{"compound": "Cd2(PO4)(OH)", "space_group": "Cc", "method": "r²SCAN+rVV10", "unit cell volume [Å³]": 433.4, "number of formula units Z": 4, "volume per atom [Å³]": 12.04}
{"compound": "SrHg5", "space_group": "P6/mmm", "method": "r2SCAN", "cell volume [Å³]": 165.4, "number of formula units Z": 1, "volume per atom [Å³]": 27.56}
{"compound": "monoclinic InSe", "method": "PET-OMat-S+D3(BJ) (machine-learned potential)", "volume of the conventional unit cell [Å³]": 202.5, "number of atoms in the cell": 8}
{"compound": "Tl2Ga2S3Te", "space_group": "P3m1", "method": "MACE-MPA-0+D3(BJ) (machine-learned potential)", "unit cell volume [Å³]": 217.9, "number of formula units Z": 1}
{"compound": "ErCu3Fe4O12", "space_group": "Im-3", "method": "r²SCAN+U", "cell volume (40 atoms) [Å³]": 398.0}
{"compound": "LiInO2", "space_group": "P4/mmm", "method": "rev-vdW-DF2", "volume of the conventional unit cell (Z = 1) [Å³]": 41.69}
{"compound": "GaAl2BP4", "space_group": "P3m1", "method": "SevenNet-0 (machine-learned potential)", "volume of the conventional unit cell (8 atoms) [Å³]": 146.5}
{"compound": "defect chalcopyrite CdGa2S4", "space_group": "I-4", "method": "r²SCAN+rVV10", "cell volume (14 atoms) [Å³]": 313.2}
{"compound": "Ag2ZnSnTeS3", "space_group": "Cm", "method": "r²SCAN+rVV10", "unit cell volume [Å³]": 390.6, "number of atoms in the cell": 16, "volume per atom [Å³]": 24.41}
{"compound": "Heusler ScCu2In", "space_group": "Fm-3m", "method": "rMS-RPBEl", "volume of the conventional unit cell (16 atoms) [Å³]": 261.1, "volume per atom [Å³]": 16.32}
{"compound": "GaBr2I", "space_group": "P63/mmc", "method": "PET-OMat-S (machine-learned potential)", "conventional cell volume (Z = 2) [Å³]": 341.0}
{"compound": "Ti9C6Sb2", "space_group": "C2/m", "method": "r2SCAN", "conventional cell volume (34 atoms) [Å³]": 462.7}
{"compound": "YFe4Si2", "space_group": "Pnnm", "method": "r2SCAN", "unit cell volume [Å³]": 199.2, "number of atoms in the cell": 14}
{"compound": "omega-Ti", "method": "r2SCAN", "unit cell volume [Å³]": 51.09, "number of atoms in the cell": 3, "volume per atom [Å³]": 17.03}
{"compound": "Nb2BS", "space_group": "P63/mmc", "method": "r2SCAN", "volume of the unit cell [Å³]": 113.7, "number of atoms in the cell": 8, "volume per atom [Å³]": 14.21}
{"compound": "NiRh2Zn4", "space_group": "I4/mmm", "method": "r2SCAN", "cell volume V (Z = 2) [Å³]": 198.0}
{"compound": "Ti2AuB2", "space_group": "Cmmm", "method": "r2SCAN", "unit cell volume [Å³]": 117.5, "number of atoms in the cell": 10}
{"compound": "CaMn3Si4O12", "space_group": "Im-3", "method": "PBE+U", "volume of the unit cell [Å³]": 362.0, "number of atoms in the cell": 40}
{"compound": "Rb2NaKH4", "space_group": "Cmmm", "method": "LDA", "cell volume [Å³]": 333.2, "number of formula units Z": 2}
{"compound": "hexagonal Mn2P", "method": "r2SCAN", "conventional cell volume [Å³]": 110.2, "number of atoms in the cell": 9}
{"compound": "MgHf2Rh2", "space_group": "P4/mbm", "method": "r2SCAN", "conventional cell volume (10 atoms) [Å³]": 183.9}
{"compound": "Sc2Pt9Ga", "space_group": "P4/mmm", "method": "r2SCAN", "conventional cell volume [Å³]": 185.6, "number of formula units Z": 1, "volume per atom [Å³]": 15.47}
{"compound": "Si2Ge3C", "space_group": "Imm2", "method": "HSE06", "conventional cell volume [Å³]": 213.9, "number of atoms in the cell": 12}
{"compound": "La3C2O2", "space_group": "I4/mmm", "method": "r²SCAN+rVV10", "conventional cell volume (Z = 2) [Å³]": 245.8, "volume per atom [Å³]": 17.56}